At the DFT (r2SCAN) level, monoclinic InGa2AlPN3 [Cm] shows a unit cell volume (16 atoms) of 227.1 Å³ and a volume per atom of 14.19 Å³.

At the hybrid DFT (HSE06) level, monoclinic BiO2 (bismuth dioxide) [C2/c] shows a unit-cell volume (24 atoms) of 345.5 Å³.

At the DFT (r2SCAN) level, rhombohedral Sc2SeP [R3m] shows a cell volume (hexagonal axes, 12 atoms) of 237.6 Å³.

According to r²SCAN+D3(BJ), trigonal Ta2SiSeTe [P3m1] has a cell volume of 107.8 Å³ and a number of formula units Z of 1.

At the SevenNet-0 (machine-learned potential) level, KNaAg2Se2 [Cm] shows a volume of the unit cell (24 atoms) of 671.8 Å³.

At the hybrid DFT (HSE06) level, tetragonal KNaLiVTe4 [I-4] shows a conventional cell volume (Z = 2) of 553.3 Å³.

At the r²SCAN+rVV10 level, trigonal Mn3Se2S4 [P3m1] shows a unit cell volume (Z = 1) of 172.5 Å³ and a volume per atom of 19.17 Å³.

According to r²SCAN+rVV10, hexagonal TiNbB4 [P6/mmm] has a cell volume of 52.98 Å³ and a number of formula units Z of 1.